formula  space group  system  theory  remark  result  experimental value
HfNiAuAl  P-3m1, trigonal  -  r2SCAN  -  G-modulus 74.4 GPa; E 193 GPa; negative ratio of transverse to axial strain 0.30; mass per unit volume 11.8 g/cc; bulk modulus of elasticity 160 GPa; universal anisotropic index 0.38  -
Li₄Ca₅Pt₄  I4/m, tetragonal  -  r2SCAN  -  CIE 1976 lightness 75; a* (CIELAB colour) 3; CIE 1976 b* coordinate 8; metric chroma C*_ab 9  -
C₂₂H₂₄Eu₂O₁₆  P-1, triclinic  -  r2SCAN+rVV10  -  average Bader volume of Eu 14.4 Å³; average Bader volume of H 5.0 Å³; average Bader volume of C 8.8 Å³; average Bader volume of O 15.8 Å³  -
anatase HfO2  I41/amd  -  PBEsol  -  mass per unit volume 8.467 g/cc; avg. NN distance r_NN 2.048 Å; unit-cell parameter a 3.973 Å; ⟨d_NN⟩ (Hf site, 6-fold coordination) 2.071 Å  HfO2 (phase not stated): density 10.2 g/cm³
Rb₃GeS₃  C2/m, monoclinic  -  r2SCAN+rVV10  -  bulk modulus K 23 GPa  -
Ir(111)/RuO₂(110)  -  -  r2SCAN+rVV10  -  work of separation 2.09 J m⁻²; work of adhesion W_ad (at most 2γ_metal) 2.09 J m⁻²; θ_c 106 degrees; interfacial spacing d 1.66 Å  -
Y₃CuZrS₇  P6₃mc, hexagonal  -  PET-MAD-S 1.6 (machine-learned potential)  -  mean atomic volume 21.5 Å^3/atom  -
I-4 Cu2ZnSnSe4(100) on I-4 Cu2ZnSnS4(100)  -  -  r2SCAN+rVV10  -  shortest nearest-neighbor distance across the interface 2.24 Å  -
Tl₂GdP₂S₇  C2/m, monoclinic  -  r2SCAN+rVV10  -  EFG V_zz (Gd) -14.3 ×10²¹ V/m²; EFG asymmetry parameter η at the Gd site 0.38; unsigned quadrupole coupling constant (QCC) of Gd 440 MHz; highest pure quadrupole resonance frequency of gadolinium 225 MHz  -
LaMg5Rh6  Cmmm  -  r2SCAN  -  Re(ε) at 633 nm -5.5; Im(ε) at 633 nm 19  -
monoclinic arsenic tritelluride  -  H interstitial  HSE06  -  (+/-) CTL above the VBM 0.40 eV; (+/-) CTL below the CBM 0.34 eV  -
BaGdO₂  R-3m, rhombohedral  -  r2SCAN  -  percent change in lattice parameter a per 1% change in volume 0.30; relative change in cell parameter c (%) for a relative volume change of 1% 0.40  -
PtTe1.48S0.52  P-3m1  random alloy  r2SCAN+rVV10  -  mixing enthalpy 48.0 meV atom⁻¹; Ω (regular solution model) 0.374 eV per shared site; mass per unit volume 9.33 g/cc; departure of the cell volume from Vegard's law (positive if larger) 2.2 %  -
Au₅Ag  Cmmm, orthorhombic  ε = +1% along [010], all other strain components zero  PET-OMAD-S (machine-learned potential)  -  lowest zone-center optical phonon frequency (negative if imaginary) 64.59 1/cm  -
SiSn  Cm  -  GFN1-xTB (tight binding)  -  mean atomic volume 26.8 Å^3/atom  -
β-silicon nitride  P6₃/m, hexagonal  O–vacancy complex (O_N–V_N)  PBE0  O_N–v_N(-2) has rearranged away from the named sites  (-/2-) CTL above the VBM 4.60 eV  -
PtZn₃  P6₃/mmc, hexagonal  -  optB86b-vdW  -  formation energy per atom -0.35 eV/atom  -
Rb₃Au₃Sb₂  R-3m, rhombohedral  electrons in the conduction band  r2SCAN + SOC  -  Seebeck coefficient S at T = 600 K and doping concentration 1e+18 cm⁻³ -485 uV/K; Seebeck coefficient S at T = 600 K and doping concentration 1e+19 cm⁻³ -293 uV/K; Seebeck coefficient S at T = 600 K and doping concentration 1e+20 cm⁻³ -151 uV/K; Seebeck coefficient S at T = 600 K and doping concentration 1e+21 cm⁻³ -73 uV/K  -
NaNb₂O₄(AsO₄)  P2₁/c, monoclinic  -  r2SCAN shifted to the HSE06 gap  -  n(589 nm) at 6° from c 1.99; refractive index n_b at 589 nm 2.05; refractive index at 589 nm nearly normal to the bc plane 2.06  -
C₇H₁₅ClN₂O  P2₁, monoclinic  -  r2SCAN+rVV10  -  calculated energy gap 5.60 eV  -
(110) cubic Laves phase ScFe₂ surface  -  terminated by Fe over ScFe and, on the other side, terminated by ScFe over Fe  r2SCAN  -  avg. surface energy γ_s 2.07 J m⁻²; mean direction-averaged surface stress (tensile positive) 0.6 N/m  -
Fm-3m Cu(110) on Fd-3m La2Hf2O7(110)  -  -  r2SCAN+rVV10  -  shortest nearest-neighbor distance across the interface 1.91 Å; potential step due to the interface dipole 1.59 eV  -
SnN₂F₂  Cm, monoclinic  -  r2SCAN+rVV10  -  G-modulus 4.5 GPa; E 12.0 GPa; negative ratio of transverse to axial strain 0.33; mass per unit volume 3.21 g/cc; bulk modulus of elasticity 9.4 GPa; universal anisotropic index 1.3  -
TlCu(SO₄)(OH)  P2₁/m, monoclinic  -  HSE06  -  maximum absolute site-projected moment within Cu spheres 0.77 μB  -
C₁₂H₂₀O₄  P2₁, monoclinic  -  r2SCAN+rVV10  -  C44 6.4 GPa; C55 9.4 GPa; C66 8.9 GPa; C15 1.2 GPa; C25 -2.9 GPa; C35 6.6 GPa  -
(10-10) ScZrSnC surface  P6₃mc, hexagonal  slab thickness = 11.6 Å  PBEsol  -  surface formation energy 2.16 J m⁻²  -
Zn4SeS3  R3m  interstitial S  r2SCAN with HSE06 band edges  -  luminescence band width at 300 K for capture of an electron by the defect with charge +1 0.33 eV  -
(111) Ti₃TcO₈ surface  C222, orthorhombic  -  r2SCAN  -  surface formation energy 0.83 J m⁻²  -
Lu₅Y₁₁O₂₄  P1, triclinic  -  r2SCAN  without LO-TO splitting  highest-frequency Γ mode without LO–TO splitting 601 1/cm  -
KGdP4O12  P21/c  -  r2SCAN  -  formation energy relative to the convex hull 0.0 meV atom⁻¹; atomization energy per atom 5.57 eV/atom; mass per unit volume 3.51 g/cc  -
CsRbBe₂Br₆  C2/c, monoclinic  -  HSE06  -  calculated min. direct gap 5.71 eV; calculated band gap in the presence of spin-orbit coupling 5.64 eV  -
C₁₂H₂₆Br₂N₂O₂  P-1, triclinic  -  r2SCAN+rVV10  -  2p-projected electron count per C site in the occupied bands 2.9; occupied C 2p band centre relative to the VBM -4.49 eV; 1s-projected electron count per H site in the occupied bands 0.6; occupied H 1s band centre relative to the VBM -4.96 eV; 2p-projected electron count per O site in the occupied bands 4.7; occupied O 2p band centre relative to the VBM -3.43 eV  -